Calculated properties

Formula & Symmetry & Method & Result & observed \\
\hline
Na3Ce2MnSe6 & C2/m & r2SCAN+rVV10 & energy above hull 16 meV/atom; cohesive energy 4.27 eV/atom; states at Fermi level 0.93 per eV per atom; unenhanced Sommerfeld coefficient 26.3 mJ/(mol K²); density 4.82 g/cm³ & - \\
orthorhombic Ba$_{2}$Cu$_{3}$Ge$_{5}$ & Ibam, orthorhombic & r2SCAN meta-GGA & energy above hull 51 meV/atom; cohesive energy 3.86 eV/atom; states at Fermi level 0.31 per eV per atom; unenhanced Sommerfeld coefficient 7.4 mJ/(mol K²); density 6.73 g/cm³ & - \\
RhPt7Bi2Sb2 & I4/mmm & r2SCAN meta-GGA & energy above hull 46 meV/atom; cohesive energy 4.80 eV/atom; states at Fermi level 0.65 per eV per atom; unenhanced Sommerfeld coefficient 18.4 mJ/(mol K²); density 14.16 g/cm³; formation energy with spin-orbit coupling -0.176 eV/atom & - \\
BaPdPtIn5 & Imm2 & r2SCAN meta-GGA & energy above hull 1 meV/atom; cohesive energy 3.61 eV/atom; states at Fermi level 0.28 per eV per atom; unenhanced Sommerfeld coefficient 5.28 mJ/(mol K²); density 8.59 g/cm³; formation energy with spin-orbit coupling -0.626 eV/atom & - \\
tetragonal InMg$_{4}$Pd & I4/mcm, tetragonal & r2SCAN meta-GGA & energy above hull 51 meV/atom; cohesive energy 2.52 eV/atom; states at Fermi level 0.32 per eV per atom; unenhanced Sommerfeld coefficient 4.50 mJ/(mol K²); density 4.14 g/cm³ & - \\
rhombohedral Cu$_{3}$F$_{12}$Rb$_{2}$Rh & R-3m, rhombohedral & r2SCAN meta-GGA & energy above hull 11 meV/atom; cohesive energy 3.76 eV/atom; states at Fermi level 0.31 per eV per atom; unenhanced Sommerfeld coefficient 13.3 mJ/(mol K²); density 4.22 g/cm³ & - \\
PaP2 & P4/nmm & r2SCAN meta-GGA & energy above hull 6 meV/atom; cohesive energy 5.55 eV/atom; states at Fermi level 0.55 per eV per atom; unenhanced Sommerfeld coefficient 3.87 mJ/(mol K²); density 8.29 g/cm³; formation energy with spin-orbit coupling -1.185 eV/atom & - \\
Ho$_3$FeB$_7$ & Cmcm & r2SCAN meta-GGA & energy above hull 0.0 meV/atom; states at Fermi level 0.19 per eV per atom; unenhanced Sommerfeld coefficient 5.0 mJ/(mol K²); density 8.50 g/cm³; net moment without 4f moments 0.53 μB per formula unit & - \\
MnPd3Pt2 & Cmmm & r2SCAN meta-GGA & energy above hull 8 meV/atom; cohesive energy 4.79 eV/atom; states at Fermi level 0.90 per eV per atom; unenhanced Sommerfeld coefficient 12.66 mJ/(mol K²); density 14.18 g/cm³; formation energy with spin-orbit coupling -0.304 eV/atom & - \\
Y3Zn3Ga & Imm2 & r2SCAN meta-GGA & energy above hull 52 meV/atom; cohesive energy 3.27 eV/atom; states at Fermi level 0.75 per eV per atom; unenhanced Sommerfeld coefficient 12.39 mJ/(mol K²); density 5.72 g/cm³ & - \\
tetragonal IrPtSc$_{2}$ & P4/mmm, tetragonal & r2SCAN meta-GGA & energy above hull 25 meV/atom; cohesive energy 6.41 eV/atom; states at Fermi level 0.41 per eV per atom; unenhanced Sommerfeld coefficient 3.88 mJ/(mol K²); density 11.56 g/cm³; formation energy with spin-orbit coupling -1.172 eV/atom & - \\
hexagonal Nb$_{3}$S$_{6}$Sn & P6$_{3}$22, hexagonal & r2SCAN meta-GGA & energy above hull 0.0 meV/atom; cohesive energy 5.21 eV/atom; states at Fermi level 0.29 per eV per atom; unenhanced Sommerfeld coefficient 6.9 mJ/(mol K²); density 4.60 g/cm³; formation energy with spin-orbit coupling -1.179 eV/atom & Nb3S6Sn (hexagonal, Sn-intercalated NbS2): density 4.707 g/cm³ (calculated from X-ray cell) \\
tetragonal Pd$_{4}$Sb & I4/m, tetragonal & r2SCAN meta-GGA & energy above hull 15 meV/atom; cohesive energy 4.13 eV/atom; states at Fermi level 0.46 per eV per atom; unenhanced Sommerfeld coefficient 5.40 mJ/(mol K²); density 11.41 g/cm³; formation energy with spin-orbit coupling -0.337 eV/atom & - \\
tetragonal In$_{2}$NSr$_{4}$ & I4$_{1}$/amd, tetragonal & r2SCAN meta-GGA & energy above hull 0.0 meV/atom; cohesive energy 3.04 eV/atom; states at Fermi level 0.42 per eV per atom; unenhanced Sommerfeld coefficient 6.86 mJ/(mol K²); density 4.69 g/cm³ & density 4.69 g/cm³ (tetragonal, calculated from X-ray cell) \\
monoclinic As$_{4}$Ni$_{2}$Pd$_{2}$TiZr$_{2}$ & Pm, monoclinic & r2SCAN meta-GGA & energy above hull 31 meV/atom; cohesive energy 4.94 eV/atom; states at Fermi level 0.17 per eV per atom; unenhanced Sommerfeld coefficient 4.3 mJ/(mol K²); density 7.76 g/cm³ & - \\
cubic CrO$_{6}$ReSr$_{2}$ & Fm-3m, cubic & r2SCAN meta-GGA & energy above hull 0.0 meV/atom; cohesive energy 5.77 eV/atom; states at Fermi level 0.26 per eV per atom; unenhanced Sommerfeld coefficient 6.0 mJ/(mol K²); density 7.11 g/cm³; formation energy with spin-orbit coupling -2.602 eV/atom & - \\